PBE+D3(BJ) gives ZnSiN2 (zinc silicon nitride) [R3m] (remark: doubtful) a static dielectric constant of 11.